Simulation summary

1. Pd2HgTe3 (P-3m1): DFT (PBEsol) unit cell volume (Z = 2) 286.8 Å³, volume per atom 23.90 Å³
2. LaPd₅Cu₂ (I4/mmm): r2SCAN meta-GGA unit cell volume 254.6 Å³, number of formula units Z 2
3. Nd₅TeSe₄ (C2/m): r2SCAN+rVV10 unit cell volume 546.2 Å³, number of formula units Z 2, volume per atom 27.31 Å³
4. rocksalt NaCl (Fm3̄m): r2SCAN meta-GGA unit cell volume (Z = 4) 175.0 Å³
5. Ca2MgY (P4mm): WC unit cell volume 132.6 Å³, number of atoms in the cell 4
6. AlTaO₄ (Cmmm): WC unit cell volume 124.2 Å³, number of atoms in the cell 12, volume per atom 10.35 Å³
7. Au₅Zn₂Ga₂ (C2/m): MACE-MPA-0 (machine-learned potential) unit cell volume (Z = 2) 329.9 Å³, volume per atom 18.33 Å³
8. MgNi₂Ga (Fm3̄m): r2SCAN meta-GGA unit cell volume 199.8 Å³, number of atoms in the cell 16
9. SrHfO₃ (R3̄c): DFT (PBEsol) unit cell volume (hexagonal axes) 404.0 Å³, number of formula units Z 6
10. Zn₂SSe (P4̄m2): r2SCAN meta-GGA unit cell volume 83.87 Å³, number of formula units Z 1
11. C₆H₆N₂O₂S (P1̄): MACE-MPA-0+D3(BJ) (machine-learned potential) unit cell volume 382.6 Å³, number of atoms in the cell 34
12. MgZnO₂ (Cm): DFT (PBEsol) unit cell volume 189.7 Å³, number of formula units Z 4
13. TaIr3Al2 (P4/mmm): optPBE-vdW unit cell volume (Z = 1) 87.75 Å³
14. rhombohedral perovskite LaAlO₃: MS2 unit cell volume (hexagonal axes, Z = 6) 324.3 Å³
15. cubic perovskite CsCaF3 (Pm-3m): r2SCAN meta-GGA unit cell volume 92.10 Å³, number of atoms in the cell 5
16. HgZn3O4 (P3m1): DFT (PBE) unit cell volume 109.4 Å³, number of formula units Z 1